r2SCAN predicts that CuInSiS4 [I-4, #82] has a relative change in cell parameter a (%) for a relative volume change of 1% of 0.41 and a Δc/c (%) per 1% ΔV/V of 0.18.
r2SCAN+U gives FeNbF6 [P-1] a relative change in cell parameter a (%) for a relative volume change of 1% of 0.64, a percentage b-axis strain at 1% volumetric strain of 0.56 and a Δc/c (%) per 1% ΔV/V of 0.06.
r2SCAN+rVV10 predicts that VO3 [C2/m, #12] has a relative change in cell parameter a (%) for a relative volume change of 1% of 0.02, a percentage b-axis strain at 1% volumetric strain of -0.01 and a Δc/c (%) per 1% ΔV/V of 0.97.
r2SCAN predicts that Ruddlesden-Popper Sr2TiO4 has a relative change in cell parameter a (%) for a relative volume change of 1% of 0.33 and a Δc/c (%) per 1% ΔV/V of 0.34.